optB86b-vdW predicts that BaY2S2F4 (space group I4mm, #107) has a total spin moment of 0.00 μB/formula unit. r2SCAN gives L12 NbZn3 a total spin moment of 0.00 μB/formula unit.